PtCu5Al6 (Immm, no. 71) by r2SCAN → hyperbolic window width 0.00 eV, absorptive part ε2 of the interband dielectric function averaged from 800 to 2500 nm 46